Simulation summary

Within DFT-LDA, ordered Rb₀.₅K₂.₅P (space group P3m1, #156) is found to have a ΔH<sub>f</sub> of -0.29 eV per atom. orthorhombic Hf<sub>5</sub>C<sub>4</sub>O (space group Immm, #71) was studied in MACE-MPA-0 (machine-learned potential), where its ΔH<sub>f</sub> equals -1.40 eV per atom. Within PET-MAD-S 1.6 (machine-learned potential), tetragonal Sr<sub>2</sub>NaLaIr (space group P4/mmm, #123) is found to have a ΔH<sub>f</sub> of -0.27 eV per atom. Within r²SCAN+rVV10, cubic Cs<sub>2</sub>KRuCl<sub>6</sub> (space group Fm-3m, #225) is found to have a ΔH<sub>f</sub> of -1.78 eV per atom.